Q: What does r2SCAN give for orthorhombic Gd3ScO6 in Cmc2_1, No. 36?
A: The average Bader volume of Gd is 14.6 Å^3, the average Bader volume of Sc is 9.6 Å^3 and the average Bader volume of O is 14.6 Å^3.